Simulation summary

According to hybrid DFT (HSE06), Ca2CuZn2As3 (space group P63/mmc) has a calculated E_g of 0.83 eV.

According to r²SCAN+rVV10, NbRu(101) [P4/mmm] on a Ta2Se(001) [P4/nmm] substrate has an ideal work of separation of 1.50 J/m^2, a minimum atom–atom distance between film and substrate of 2.55 angstrom and a contact potential difference Φ(NbRu) − Φ(Ta2Se) of 0.779 eV.

At the DFT (r2SCAN) level, AlRhY2 (space group P21/m, #11) shows an ω_p of 3.12 eV, an RMS Fermi velocity of 3.34 ×10⁵ m/s, a λ × ρ_0 of 18.8 ×10⁻¹⁶ Ω m², an ω_p,min of 2.50 eV, a maximum plasma frequency of 4.02 eV and a ρλ along the most favorable axis of 12.3 ×10⁻¹⁶ Ω m².

According to BEEF-vdW, CdF2I2Rb2 (space group I4/mmm, #139) has a lowest Γ-point phonon frequency excluding acoustic modes (imaginary reported as negative) of 35.64 cm⁻¹.

According to DFT (r2SCAN), AgF5Zn2 (space group Cmcm, #63) has a bulk modulus K of 75 GPa.

At the r²SCAN+rVV10 level, Ga2Nb2S6Ta (space group R32, #155) shows an exfoliation energy normalised by in-plane area of 22.9 meV Å⁻², an E_exf of 60 meV/atom, a monolayer DOS at E_F of 0.23 per eV per atom, a monolayer work function of 4.69 eV and a layer height h from lowest to highest nucleus of 6.63 angstrom.

At the DFT (r2SCAN) level, AuCuTi2 (space group P4mm, #99) shows an ω_p of 3.94 eV, an RMS Fermi velocity of 4.24 ×10⁵ m/s, a λ × ρ_0 of 13.9 ×10⁻¹⁶ Ω m², an ω_p,min of 3.10 eV, a maximum plasma frequency of 4.29 eV and a ρλ along the most favorable axis of 11.5 ×10⁻¹⁶ Ω m².

According to r²SCANh, Al17O21N3 (space group P1) (remark: without LO-TO splitting) has a highest Γ-point phonon frequency of 936 cm⁻¹.